Computed values

intermetallic Y5CoHg4 (space group #123), at 1 GPa; PBEsol+DMFT; electronic heat capacity coefficient 29.40 mJ/(mol K²)
wolframite-type magnesium tungstate (MgWO4); r²SCAN; heat capacity at constant volume (50 K) 12.0 J/(mol K); heat capacity at constant volume (100 K) 37.8 J/(mol K); heat capacity at constant volume (200 K) 82.2 J/(mol K); heat capacity at constant volume (298 K) 107.4 J/(mol K); heat capacity at constant volume (600 K) 135.6 J/(mol K); heat capacity at constant volume (1000 K) 144.0 J/(mol K) [expt.: heat capacity = 109.89 J/(mol K) (298 K)]
molybdenum ruthenium germanide MoRuGe (space group #187), (11-20) surface plane, 10.5 Å film; PBEsol+DMFT; electronic heat capacity coefficient 6.411 mJ/(mol K²)
intermetallic W3Ti (space group #123); PBEsol+DMFT; electronic heat capacity coefficient 8.596 mJ/(mol K²)
nickel vanadium selenide NiV2Se4 (space group #2); PBEsol+DMFT; electronic heat capacity coefficient 30.527 mJ/(mol K²)
intermetallic NbNi2Al8 (space group #71), +1.5% biaxial strain in the (100) plane; PBEsol+DMFT; electronic heat capacity coefficient 9.70 mJ/(mol K²)
L12 TiCo3, +1.5% biaxial strain in the (110) plane; PBEsol+DMFT; electronic heat capacity coefficient 24.168 mJ/(mol K²)
intermetallic YRu3Ni2 (space group #191); PBEsol+DMFT; electronic heat capacity coefficient 17.076 mJ/(mol K²)
intermetallic NbPtAu(010) slab (space group #63), 14.9 Å film; PBEsol+DMFT; electronic heat capacity coefficient 5.082 mJ/(mol K²)
intermetallic YMgAl3 (space group #63); r²SCAN; energy above the convex hull 82 meV/atom; cohesive energy per atom 3.61 eV atom⁻¹; DOS at EF 0.28 per eV per atom; unrenormalized Sommerfeld coefficient γ0 3.35 mJ/(mol K²); crystal density 3.12 g/cm³
ordered Mg0.8Zn0.2O (space group #12); r²SCAN; heat capacity at constant volume (50 K) 1.8 J/(mol K); heat capacity at constant volume (100 K) 10.2 J/(mol K); heat capacity at constant volume (200 K) 28.4 J/(mol K); heat capacity at constant volume (298 K) 37.8 J/(mol K); heat capacity at constant volume (600 K) 46.4 J/(mol K); heat capacity at constant volume (1000 K) 48.6 J/(mol K)
BaBiO(BO3) (space group #62); r²SCAN; vibrational entropy at 50 K 21.0 J/(mol K); vibrational entropy at 100 K 58.1 J/(mol K); vibrational entropy at 200 K 120.4 J/(mol K); vibrational entropy at 298 K 168.0 J/(mol K); vibrational entropy at 600 K 267.4 J/(mol K); vibrational entropy at 1000 K 350.0 J/(mol K)
neodymium rhodium germanide NdRh6Ge4 (space group #187), at 16 GPa; PBEsol+DMFT; electronic heat capacity coefficient 9.03 mJ/(mol K²)
intermetallic HfAu4Al3 (space group #166); r²SCAN; energy above the convex hull 95 meV/atom; cohesive energy per atom 4.27 eV atom⁻¹; DOS at EF 0.27 per eV per atom; unrenormalized Sommerfeld coefficient γ0 5.20 mJ/(mol K²); crystal density 12.77 g/cm³; ΔEf with SOC -0.443 eV atom⁻¹
intermetallic Pt4Ni3Ga(100) slab (space group #139), 5.8 Å film; PBEsol+DMFT; electronic heat capacity coefficient 78.080 mJ/(mol K²)
intermetallic HfTiNbPt (space group #99); r²SCAN; energy above the convex hull 108 meV/atom; cohesive energy per atom 6.35 eV atom⁻¹; DOS at EF 0.77 per eV per atom; unrenormalized Sommerfeld coefficient γ0 7.28 mJ/(mol K²); crystal density 12.13 g/cm³; ΔEf with SOC -0.554 eV atom⁻¹